Q: What does PBEsol+DMFT give for Co3Pt3NiSn (Amm2)?
A: The electronic heat capacity coefficient γ is 197.28 mJ/(mol K²).

Q: What does r2SCAN+U+rVV10 give for Cs$_2$LiMnBr$_6$ (#164)?
A: The energy above hull is 8 meV/atom, the states at Fermi level is 0.26 per eV per atom, the unenhanced Sommerfeld coefficient is 6.0 mJ/(mol K²) and the density is 4.38 g/cm³.

Task: estimate the DFT (r2SCAN) result for TaIrAl (#189).
Answer: energy above hull 53 meV/atom, cohesive energy 6.95 eV/atom, states at Fermi level 0.37 per eV per atom, unenhanced Sommerfeld coefficient 2.64 mJ/(mol K²), density 14.27 g/cm³ and formation energy with spin-orbit coupling -0.725 eV/atom

Task: estimate the PET-OMAD-S (machine-learned potential) result for In3Al2As5 (I-4m2).
Answer: lowest optical phonon at the zone centre (negative if imaginary) 44.38 cm⁻¹, mean linear thermal expansion coefficient at 300 K 5.584 10⁻⁶/K, mean Grüneisen parameter at 300 K 0.659, heat capacity at constant pressure at 300 K 232.8 J/(mol K) and entropy at 298.15 K 358.5 J/(mol K)

Task: estimate the DFT (r2SCAN) result for monoclinic VCrAs4 (Cm).
Answer: energy above hull 105 meV/atom, cohesive energy 3.52 eV/atom, states at Fermi level 0.23 per eV per atom, unenhanced Sommerfeld coefficient 3.30 mJ/(mol K²) and density 6.90 g/cm³

Task: estimate the PBEsol+DMFT result for Ta$_3$Fe (#223).
Answer: electronic heat capacity coefficient γ 8.636 mJ/(mol K²)

Task: estimate the r2SCAN+rVV10 result for C5H6O4 (P-1).
Answer: vibrational entropy (50 K) 21 J/(mol K), vibrational entropy (100 K) 57 J/(mol K), vibrational entropy (200 K) 120 J/(mol K), vibrational entropy (298 K) 171 J/(mol K), vibrational entropy (600 K) 303 J/(mol K) and vibrational entropy (1000 K) 440 J/(mol K)

Q: What does DFT (r2SCAN) give for IrGeAs (#14)?
A: The energy above hull is 6 meV/atom, the cohesive energy is 5.03 eV/atom, the states at Fermi level is 0.03 per eV per atom, the unenhanced Sommerfeld coefficient is 0.21 mJ/(mol K²), the density is 11.03 g/cm³ and the formation energy with spin-orbit coupling is -0.395 eV/atom.